Simulation summary

Task: estimate the DFT-PBEsol result for Sn₂Ca [R3̄m, rhombohedral].
Answer: density of states within about 0.2 eV of the Fermi level 0.219 states/eV per atom, mean Fermi velocity 4.725 10⁵ m/s, shear modulus (Hill average) 26.94 GPa, Young's modulus (Hill average) 66.30 GPa, elastic constant C11 74.35 GPa and elastic constant C12 25.55 GPa

Task: estimate the DFT-HSE06 result for CoRuSrAs₂ [I4̄m2, tetragonal].
Answer: density of states within about 0.2 eV of the Fermi level 0.278 states/eV per atom, shear modulus (Hill average) 48.40 GPa, Young's modulus (Hill average) 122.6 GPa, elastic constant C11 198.7 GPa, elastic constant C12 59.43 GPa and elastic constant C13 56.60 GPa

Q: What does rev-vdW-DF2 give for TiHfB2 [Amm2]?
A: The density of states within about 0.2 eV of the Fermi level is 0.555 states/eV per atom and the mean Fermi velocity is 3.734 10⁵ m/s.

Q: What does optB88-vdW give for ZnPdRhLi [F4̄3m, cubic]?
A: The density of states within about 0.2 eV of the Fermi level is 0.533 states/eV per atom and the mean Fermi velocity is 5.177 10⁵ m/s.

Q: What does DFT-HSE06 give for La2Ir3Ge [R-3m]?
A: The density of states within about 0.2 eV of the Fermi level is 0.478 states/eV per atom.

Task: estimate the DFT-r2SCAN result for Pd₇Hf [Fm3̄m, cubic] (at 4.5 GPa).
Answer: density of states within about 0.2 eV of the Fermi level 0.789 states/eV per atom

Q: What does OFR2 give for inverse perovskite InSc₃N (-2.4% uniaxial strain parallel to [110])?
A: The density of states within about 0.2 eV of the Fermi level is 0.467 states/eV per atom, the energy relative to the unstrained cell is 6.949 meV/atom and the uniaxial stress, positive in tension is -5.439 GPa.

Q: What does LAK give for Fe6CdSi [R-3m] (spins ferromagnetic)?
A: The density of states within about 0.2 eV of the Fermi level is 0.622 states/eV per atom, the spin polarisation near the Fermi level is -49.15 % and the largest spin moment on one atom is 2.681 μB.

Q: What does WC give for iridium oxide (IrO₂) [P4₂/mnm, tetragonal] (+1% uniaxial strain parallel to [100])?
A: The density of states within about 0.2 eV of the Fermi level is 0.485 states/eV per atom.

Q: What does r2SCAN-L give for MnFePd2 [I4/mmm] (on the lattice of TiFePd2)?
A: The density of states within about 0.2 eV of the Fermi level is 0.812 states/eV per atom, the mean Fermi velocity is 3.041 10⁵ m/s, the spin polarisation near the Fermi level is -66.03 % and the largest spin moment on one atom is 3.883 μB.

Q: What does DFT-PBEsol give for In₂Co [I4/mcm, tetragonal] (remark: doubtful)?
A: The density of states within about 0.2 eV of the Fermi level is 0.733 states/eV per atom.

Q: What does DFT-PBEsol give for CuV [Pm3̄m, cubic] (using the VRu cell parameters)?
A: The density of states within about 0.2 eV of the Fermi level is 1.129 states/eV per atom and the mean Fermi velocity is 2.032 10⁵ m/s.

Q: What does DFT-HSE06 give for InNiLa(101̄0) surface [P6̄2m, hexagonal] (d_slab = 19.2 Å)?
A: The density of states within about 0.2 eV of the Fermi level is 0.669 states/eV per atom.

Task: estimate the rVV10 result for NbCr4Al3 [P4/mmm].
Answer: density of states within about 0.2 eV of the Fermi level 0.675 states/eV per atom, spin polarisation near the Fermi level -8.11 %, shear modulus (Hill average) 86.88 GPa, Young's modulus (Hill average) 215.9 GPa, elastic constant C11 233.8 GPa and elastic constant C12 106.8 GPa

Task: estimate the DFT-r2SCAN result for Ga₂Pd [I4/mcm, tetragonal].
Answer: density of states within about 0.2 eV of the Fermi level 0.355 states/eV per atom

Q: What does DFT-r2SCAN give for a (110) film of In2Te (about 12 Å thick, with Tl for the outermost In)?
A: The density of states within about 0.2 eV of the Fermi level is 0.330 states/eV per atom.